Calculated properties

Within r2SCAN+U, Li2FeO2 (lithium iron oxide) (C2/m) is found to have an electron effective mass of 0.76 mₑ.